First-principles data

Compound	Symmetry	Theory	Energy above the ground-state hull [meV/atom]	Atomization energy per atom [eV atom⁻¹]	DOS at the Fermi level [per eV per atom]	Unenhanced Sommerfeld coefficient γ [mJ/(mol K²)]	Crystal density [g/cc]
Ca$_{4}$Ag$_{3}$Al	Pmm2	r2SCAN	32	2.84	0.65	12.32	3.92